First-principles data

DFT-r2SCAN gives the (101) surface of tetragonal SnZnAg<sub>2</sub>S<sub>4</sub> (I-42m) (terminated by a half layer of Zn, with S beneath, from the bulk band edges) a surface ionization potential of 5.71 eV.
DFT-HSE06 predicts that the (11-20) surface of trigonal Sn<sub>2</sub>PbS<sub>3</sub> (P-3m1) (4.1 Å film) has a surface ionization potential of 5.20 eV.
r2SCAN+rVV10 gives the (01-18) surface of rhombohedral ordered Mg<sub>0.5</sub>Hg<sub>0.5</sub>Se (R3m) (terminated by MgSe (out of MgHgSe<sub>2</sub>), with MgHgSe<sub>2</sub> beneath, from the bulk band edges) a surface ionization potential of 5.99 eV.
DFT-r2SCAN gives the (110) surface of cubic BNbO<sub>4</sub> (F-43m) (5.4 Å film) a surface ionization potential of 5.35 eV.
DFT-HSE06 predicts that the (10-12) surface of hexagonal AgCuSr<sub>2</sub>As<sub>2</sub> (P-6m2) (AgAs-terminated, with 2 Sr beneath, from the bulk band edges) has a surface ionization potential of 3.09 eV.
DFT-HSE06 gives the (101) surface of tetragonal AgLaOS (P4/nmm) (S-terminated, with AgO beneath, from the bulk band edges) a surface ionization potential of 5.82 eV.
DFT-HSE06 predicts that the (11-23) surface of YSc3(BO3)4 (R32) (ending in O over 2 O and B, from the bulk band edges) has a surface ionization potential of 7.89 eV.
r2SCAN+rVV10 gives the (101) surface of tetragonal Bi<sub>4</sub>Ba<sub>8</sub>OF<sub>2</sub> (I4/mmm) (BaO-terminated, with Ba beneath, from the bulk band edges) a surface ionization potential of 2.34 eV.